Computed values

| crystal | symmetry | case | method | result | experiment |
|---|---|---|---|---|---|
| half-Heusler PtYSb | - | - | r2SCAN+rVV10, harmonic, at constant volume | constant-volume heat capacity at 298 K (r2SCAN, harmonic approximation) 72.0 J/(mol K) | - |
| KBr2Cl | C2/m | - | r2SCAN+rVV10, harmonic | upper-to-lower edge frequency ratio of the lowest phonon band gap (r2SCAN, 1 if no gap) 1.1; zero-point energy (ZPE) calculated with r2SCAN 19.7 meV atom⁻¹; S_vib(298 K, r2SCAN) 187.2 J/(mol K) | - |
| rock-salt TiC | - | P = 12 GPa | PBE | orientation-averaged linear thermal expansion coefficient αL(300 K) 4.687 ×10⁻⁶ K⁻¹; macroscopic Grüneisen parameter at 300 K 1.497; isobaric heat capacity Cp at T = 300 K 33.40 J/(mol K); third-law entropy at 298.15 K 23.06 J/(mol K) | TiC (Fm-3m) at ambient pressure: heat capacity = 8.08 cal/(mol K) (298.15 K, low-temperature calorimetry), standard entropy = 5.79 cal/(mol K) (S(298.15 K) - S(0 K)); TiC (face-centred cubic, Fm-3m) at ambient pressure: linear thermal expansion coefficient = 7.74 10⁻⁶/K |
| rock-salt KI | - | - | PET-OMAD-S (machine-learned potential) | orientation-averaged linear thermal expansion coefficient αL(300 K) 38.99 ×10⁻⁶ K⁻¹; macroscopic Grüneisen parameter at 300 K 1.454; isobaric heat capacity Cp at T = 300 K 51.86 J/(mol K); third-law entropy at 298.15 K 109.86 J/(mol K) | linear thermal expansion coefficient = 40 10⁻⁶/K (NaCl structure, 283 K, dilatometer), Grüneisen parameter = 1.63 (298 K, thermal expansion), heat capacity = 52.93 J/(mol K) (298 K), standard entropy = 106.3 J/(mol K) (298.15 K) |
| gamma-FeLiO2 | - | - | harmonic phonons (r2SCAN+U, with PBEsol+U's Born charges) | r2SCAN+U top-to-bottom frequency ratio of the first phonon gap (1 if gapless) 1; r2SCAN+U ZPE 67.3 meV atom⁻¹; lattice vibrational entropy at 298 K from r²SCAN+U harmonic phonons 66.8 J/(mol K); phonon heat capacity at 298 K in the harmonic approximation (r2SCAN+U) 76.4 J/(mol K) | FeLiO2 (phase not stated): standard entropy = 75.3 J/(mol K) (298 K), heat capacity = 19.81 cal/(mol K) (298.15 K) |
| K2Ag2ZrTe4 | C222 | - | r2SCAN+rVV10, harmonic, at constant volume | constant-volume heat capacity at 298 K (r2SCAN, harmonic approximation) 218.7 J/(mol K) | - |
| FeSi-type RuSi | - | - | PET-OMAD-S (machine-learned potential) | lowest zone-center optical phonon frequency (negative if imaginary) 138.1 cm⁻¹; orientation-averaged linear thermal expansion coefficient αL(300 K) 5.650 ×10⁻⁶ K⁻¹; macroscopic Grüneisen parameter at 300 K 1.212; isobaric heat capacity Cp at T = 300 K 43.88 J/(mol K); third-law entropy at 298.15 K 48.26 J/(mol K) | - |
| TaSn2ScO6 | R3m | - | PBEsol, harmonic, at constant volume | PBEsol harmonic phonon heat capacity CV at 298 K 204 J/(mol K) | - |